compound & space group & system & method & result \\
\hline
MnCu4Al5 & P4/mmm & -0.75% biaxial strain in the (100) plane & PBEsol+DMFT & largest paramagnetic-state d-shell local moment at long times 1.034 μB; maximum equal-time d-shell moment 2.071 μB; quasiparticle mass renormalisation 1.958 \\
AcBr$_{3}$ & P6$_{3}$/m, hexagonal & - & r²SCAN+rVV10 & vibrational free energy F$_{vib}$ at T = 50 K 17 meV/atom; vibrational free energy F$_{vib}$ at T = 100 K 10 meV/atom; vibrational free energy F$_{vib}$ at T = 200 K -19 meV/atom; vibrational free energy F$_{vib}$ at T = 298 K -60 meV/atom; vibrational free energy F$_{vib}$ at T = 600 K -231 meV/atom; vibrational free energy F$_{vib}$ at T = 1000 K -518 meV/atom \\
AsS5F & P1 & - & r²SCAN+rVV10 & arsenic 4s occupation number per atom 1.7; arsenic 4s band centre (filled states only, valence band top at zero) -9.87 eV; arsenic 4p occupation number per atom 2.1; arsenic 4p band centre (filled states only, valence band top at zero) -4.29 eV; sulfur 3p occupation number per atom 3.9; sulfur 3p band centre (filled states only, valence band top at zero) -3.62 eV \\
Ba$_{4}$Sb$_{6}$O$_{19}$ & I23, cubic & - & r²SCAN shifted to the HSE06 gap & direct-transition absorption onset at α = 10 × 10⁴ cm⁻¹ 5.13 eV; 589 nm absorption coefficient due to k-conserving transitions 0.00 per μm; ideal solar cell efficiency for a 0.5 μm thick absorber with direct absorption only 0.5 % \\
ScSe & P6$_{3}$/mmc, hexagonal & - & r²SCAN & real relative permittivity (n² − k²) at 633 nm -6.5; imaginary permittivity ε″ at 633 nm 6.0 \\
NbMn$_{2}$Al$_{5}$ & I4/mmm, tetragonal & - & r²SCAN & Nb 4d partial density of states at the Fermi level per eV per Nb atom 0.76; Mn 3d partial density of states at the Fermi level per eV per Mn atom 0.71; Al 3p partial density of states at the Fermi level per eV per Al atom 0.14 \\
Mn13Si2 & P-1 & - & r²SCAN & shear modulus 62 GPa \\
InCrF$_{4}$ & C2/c, monoclinic & - & HSE06 & maximum absolute local magnetic moment on Cr (atomic-sphere integration) 2.41 μB \\